Computed values

formula & method & remark & electron barrier [eV] & hole barrier [eV] \\
\hline
InAlP$_{2}$(110)–TaAl$_{3}$ interface & r²SCAN with HSE06 band edges & this method failed its lab check & 0.82 & 1.42 \\